According to AM05, MgSr<sub>4</sub>Zn<sub>3</sub> [Cmmm, #65] (remark: doubtful: it includes the strain energy of another functional's geometry) has an energy relative to the ordered P4/mmm structure of -8.976 meV per atom.